{"formula": "Hg₆PbMgSe₈", "sg": "Pm", "xc": "DFT-r2SCAN", "lowest photon energy hν with α ≥ 10 μm⁻¹ [eV]": 1.774, "R at 589 nm [%]": 29.60, "n(589 nm)": 3.183, "optical constant k at λ = 589 nm": 0.767, "n(193 nm)": 2.078, "optical constant k at λ = 193 nm": 1.615}
{"formula": "HgAg₂SiS₂Te₂", "sg": "Aem2", "xc": "DFT-PBEsol", "lowest photon energy hν with α ≥ 10 μm⁻¹ [eV]": 1.664, "R at 589 nm [%]": 35.55, "n(589 nm)": 3.600, "optical constant k at λ = 589 nm": 1.089, "n(193 nm)": 1.656, "optical constant k at λ = 193 nm": 1.867}
{"formula": "Al₄Ga₂Sb₅P", "sg": "P3m1", "xc": "GW (G0W0@HSE06)", "lowest photon energy hν with α ≥ 10 μm⁻¹ [eV]": 2.836, "R at 589 nm [%]": 31.40, "n(589 nm)": 3.545, "optical constant k at λ = 589 nm": 0.113, "n(193 nm)": 1.213, "optical constant k at λ = 193 nm": 2.862}
{"formula": "Cu₂KRbC₄", "sg": "P4̄m2", "case": "1 + 1 superlattice", "xc": "PBE0-1/3", "lowest photon energy hν with α ≥ 10 μm⁻¹ [eV]": 4.845, "R at 589 nm [%]": 8.012, "n(589 nm)": 1.790, "optical constant k at λ = 589 nm": 0.000, "n(193 nm)": 1.388, "optical constant k at λ = 193 nm": 1.143}
{"formula": "AlB4N5", "sg": "Imm2", "xc": "HSE12s", "lowest photon energy hν with α ≥ 10 μm⁻¹ [eV]": 8.621, "R at 589 nm [%]": 11.87, "n(589 nm)": 2.051, "optical constant k at λ = 589 nm": 0.000, "n(193 nm)": 2.297, "optical constant k at λ = 193 nm": 0.010}
{"formula": "CdAu₂GeS₄", "sg": "Pmn2₁", "case": "on the lattice of Ag2CdGeS4", "xc": "DFT-r2SCAN", "lowest photon energy hν with α ≥ 10 μm⁻¹ [eV]": 2.625, "R at 589 nm [%]": 25.62, "n(589 nm)": 3.018, "n(193 nm)": 2.189, "optical constant k at λ = 193 nm": 1.639}
{"formula": "plattnerite (PbO₂)", "case": "+3% biaxial strain in the (001) plane", "xc": "DFT-HSE06", "lowest photon energy hν with α ≥ 10 μm⁻¹ [eV]": 2.086, "R at 589 nm [%]": 19.05, "n(589 nm)": 2.438, "optical constant k at λ = 589 nm": 0.477, "n(193 nm)": 1.835, "optical constant k at λ = 193 nm": 1.049, "measured": "unstrained PbO2 (P42/mnm): refractive index 2.229"}
{"formula": "ordered PbSe₀.₅Te₀.₅", "sg": "I4₁/amd", "xc": "DFT-HSE06", "lowest photon energy hν with α ≥ 10 μm⁻¹ [eV]": 1.699, "R at 589 nm [%]": 57.17, "n(589 nm)": 6.608, "optical constant k at λ = 589 nm": 1.957, "n(193 nm)": 0.972, "optical constant k at λ = 193 nm": 1.248}